DFT results

Within r²SCAN, Fe₃Ni₄As₄ (P4̄3m) is found to have a formation energy of -0.15 eV per atom. Ti₂ZnC (P6₃/mmc) was studied in PBEsol, fully quasi-harmonic, where its mean linear thermal expansion at 300 K in the full quasi-harmonic approximation by PBEsol equals 10.0 10⁻⁶/K. half-Heusler MgCuBi was studied in GGA-PBEsol, where its elastic constant C44 equals 35.16 GPa, its Poisson's ratio (Hill average) equals 0.288, its longitudinal speed of sound in a polycrystal equals 3.720 km/s, its transverse speed of sound in a polycrystal equals 2.030 km/s and its elastic Debye temperature equals 243.5 K. TiMoB2 (Amm2) was studied in GGA-PBE, where its volume equals 10.3 Å³ per atom. Within GGA-PBEsol, rocksalt PbSe (Fm3̄m) is found to have a bulk modulus of 54 GPa. In experiments on PbSe (Fm-3m), the bulk modulus is 48.5 GPa. Within LDA, zincblende GaSb (F4̄3m) (at 2 GPa) is found to have a calculated smallest direct gap of 0.379 eV. In experiments on GaSb (F-43m) at ambient pressure, the band gap is 0.67 eV (direct). KV₄O₁₀ (C2/m) was studied in r²SCAN+U, where its density equals 3.36 g/cm³, its energy above competing phases equals 4 meV/atom and its states at Fermi level equals 0.14 per eV per atom. TiNbN₃ (Pmm2) was studied in a learned potential, which relaxed it where DFT didn't, where its volume, as a learned potential alone relaxes it equals 9.83 Å³ per atom, its formation energy, as a learned potential alone relaxes it equals -0.950 eV per atom and its energy above rivals, as a learned potential alone relaxes it equals 299 meV per atom. Fe₂Co₃Ag₃ (P4mm) (uniaxial [001] strain of +1.5%) was studied in EAM (force field), where its volume equals 13.7 Å³ per atom. Within r²SCAN, LaTiOsO₆ (C2/m) is found to have a largest atomic moment of 1.18 μB, a magnetisation of 0.00 T and a lead of parallel spins over the best other order of -110 meV per magnetic atom. Within r²SCAN, KAuCd₄As₂ (R3̄m) (wavelength: 633, thickness: 10) is found to have a least plasma energy over polarisations of 0.52 eV, a reflectance at 633 nm of 37 %, a plasmonic quality −ε1/ε2 at 633 nm of 0.00, a lightness L* of 69, a redness a* of -1 and a yellowness b* of -9. alpha-NbO₂ was studied in r²SCAN, where its electronic permittivity equals 9.74, its lowest optical vibration equals 72 cm⁻¹, its highest vibration at Γ, with the longitudinal shift equals 777 cm⁻¹, its largest principal refractive index equals 3.13 and its largest principal Born charge of Nb equals 7.85 e. Experiment gives NbO2 (I41/a) an electronic permittivity of 7.2 (low-temperature phase (distorted rutile), in the basal plane, 298 K, IR reflectance oscillator fit). ZrCo2NiB2 (Cmmm) was studied in r²SCAN, where its volume equals 10.2 Å³ per atom. Within r²SCAN, Ba2FeCrO8 (P21/m) is found to have a density of 4.62 g/cm³, an energy above competing phases of -6 meV/atom and a cohesive energy of 5.16 eV/atom. Within r²SCAN, Mg₆V₄As₂O₂₁ (C2/m) is found to have a formation energy of -2.53 eV per atom. GaAl₂N₂As (I4̄m2) was studied in GGA-PBEsol, where its lowest optical phonon at the zone centre (negative if imaginary) equals 116.6 cm⁻¹.